First-principles data

With r2SCAN+rVV10, we obtain for ZrCu2Zn3 in P6/mmm a cell volume of 85.98 Å³ and a number of formula units Z of 1.

Calculations on In in Pm$\bar{3}$m, #221 with LDA yield a conventional cell volume (1 atom) of 26.47 Å³.